{"compound": "Ca4FeAl5Si6O24(OH)2", "space_group": "Pm, No. 6", "method": "r2SCAN+U", "cell volume [Å³]": 457.2, "number of atoms in the cell": 44}
{"compound": "Cs4Pd2Sn9", "space_group": "I4mm, No. 107", "method": "PBE", "cell volume (Z = 2) [Å³]": 1267}
{"compound": "Pb3SSe2", "space_group": "P-3m1, No. 164", "method": "r2SCAN", "conventional cell volume (6 atoms) [Å³]": 171.0, "volume per atom [Å³]": 28.50}
{"compound": "BiSF", "space_group": "P6_3mc, No. 186", "method": "r2SCAN", "cell volume V [Å³]": 130.6, "number of atoms in the cell": 6, "volume per atom [Å³]": 21.77}
{"compound": "AuCu3Sn4", "space_group": "P2/m, No. 10", "method": "MACE-MPA-0 (machine-learned potential)", "unit-cell volume (Z = 1) [Å³]": 164.4}
{"compound": "ZrMoTi2Si4", "space_group": "Pm, No. 6", "method": "r2SCAN+SOC", "volume of the unit cell [Å³]": 122.1, "number of atoms in the cell": 8}
{"compound": "zinc-blende ZnSe", "space_group": "F-43m", "method": "PET-OMat-S (machine-learned potential)", "volume of the unit cell (Z = 4) [Å³]": 189.1}
{"compound": "Ba2Cd3AuGe4", "space_group": "C222, No. 21", "method": "HSE06", "unit-cell volume (Z = 2) [Å³]": 488.0}